CuSr2As2 (C2/m) / r2SCAN+rVV10 / elastic tensor component C11 97.7 GPa / elastic tensor component C12 21.9 GPa / elastic tensor component C13 40.1 GPa / elastic tensor component C22 132 GPa / elastic tensor component C23 29.1 GPa / elastic tensor component C33 96.0 GPa
CrZrGe (Pnma) / r²SCAN / elastic tensor component C44 91.8 GPa / elastic tensor component C55 74.8 GPa / elastic tensor component C66 112 GPa